DFT results

## ZrAg2 (I4/mmm)
PBE results
conventional cell volume: 115.3 Å³
number of atoms in the cell: 6
volume per atom: 19.21 Å³

## LiAl5S8 (F-43m)
r2SCAN results
conventional cell volume (Z = 4): 1002 Å³

## Ni3Pt2O8 (C2/m)
r²SCAN+U results
conventional cell volume: 300.0 Å³
number of atoms in the cell: 26

## HfMoN2 (P-3m1)
PET-OMat-S (machine-learned potential) results
conventional cell volume (4 atoms): 44.17 Å³

## GaVO4 (Cmcm)
HSE06 results
conventional cell volume: 277.9 Å³
number of formula units Z: 4

## TiRhAl2 (Pmc2_1)
PET-OMat-S (machine-learned potential) results
conventional cell volume: 120.2 Å³
number of atoms in the cell: 8

## Rb3NaCe3S8 (R-3m)
r²SCAN+rVV10 results
conventional cell volume (hexagonal axes): 1323 Å³
number of atoms in the cell: 45
volume per atom: 29.39 Å³

## KHg2PSe4 (I222)
r2SCAN results
conventional cell volume (16 atoms): 449.7 Å³

## HfNi3 (Pmmn)
SevenNet-l3i5 (machine-learned potential) results
conventional cell volume (Z = 2): 103.7 Å³
volume per atom: 12.96 Å³

## Mg3Pd6AgAu2 (C2/m)
r²SCAN+D3(BJ) results
conventional cell volume (Z = 2): 372.0 Å³
volume per atom: 15.50 Å³

## TiNbSiGe (Pmm2)
PBE results
conventional cell volume: 64.06 Å³
number of formula units Z: 1

## AuZnI3 (C2/m)
rev-vdW-DF2 results
remark: doubtful: the cell's symmetry or starting geometry may have kept it from a lower structure
conventional cell volume: 697.6 Å³
number of formula units Z: 4

## sillenite-type Bi12GaO20
r2SCAN results
conventional cell volume: 1039 Å³
number of formula units Z: 2

## lonsdaleite Si
PBEsol results
conventional cell volume (4 atoms): 80.12 Å³

## Sr2MgAlIn2 (Cm)
AM05 results
conventional cell volume: 339.4 Å³
number of atoms in the cell: 12

## LiB3 (I-4m2)
r2SCAN results
conventional cell volume (24 atoms): 186.7 Å³
volume per atom: 7.780 Å³